Formula  Symmetry  Theory  Result
Sc2Os3Si  P63/mmc  r²SCAN  conventional cell volume (12 atoms) 192.2 Å³
HfTiSn  P-62m, hexagonal  PBEsol  cell volume (Z = 3) 179.2 Å³; volume per atom 19.91 Å³
V₃W  Pm-3n, cubic  r²SCAN  unit cell volume (8 atoms) 113.4 Å³
ScNiAl  Cmcm, orthorhombic  r²SCAN  conventional cell volume 368.4 Å³; number of atoms in the cell 24
titanium monosilicide (TiSi)  Cmmm, orthorhombic  r2SCAN+rVV10  unit cell volume (Z = 2) 57.14 Å³
RbMn₄AsSe₃  Amm2, orthorhombic  r²SCAN  unit cell volume 515.5 Å³; number of formula units Z 2
NdFeSnGe  Immm  PBE  cell volume V (32 atoms) 682.6 Å³
PdTl₂Br₄Cl₂  I4/mmm, tetragonal  PBEsol  unit cell volume 491.8 Å³; number of formula units Z 2
ScAu₂  Fd-3m, cubic  PBE  volume of the conventional unit cell (24 atoms) 474.6 Å³; volume per atom 19.78 Å³
MgZr5  P4/mmm  r²SCAN  cell volume V 139.1 Å³; number of atoms in the cell 6
CdGa₂SnO₆  P-3m1, trigonal  SevenNet-l3i5+D3(BJ) (machine-learned potential)  unit-cell volume (10 atoms) 123.8 Å³; volume per atom 12.38 Å³
Sr2Zr3N5  P21/m  PBEsol  unit cell volume (Z = 2) 274.8 Å³; volume per atom 13.74 Å³
LaLuO3  R-3c  LDA  cell volume V (hexagonal axes, 30 atoms) 423.8 Å³
Cd₅SSe₃Te  Imm2, orthorhombic  r²SCAN  unit cell volume 586.2 Å³; number of formula units Z 2; volume per atom 29.31 Å³
Sc₂In₂P₃F₃  C2, monoclinic  r²SCAN  conventional cell volume (Z = 2) 407.1 Å³
SrPtAs  Fdd2, orthorhombic  MACE-MPA-0 (machine-learned potential)  volume of the unit cell (24 atoms) 570.8 Å³